Simulation summary

- Al2 Br8 In1 Rb1 in No. 148: r2SCAN+rVV10 ΔE$_f$ -1.34 eV/atom
- As1 Ge1(210) surface in No. 55: r²SCAN E$_{surf}$ 0.57 J/m²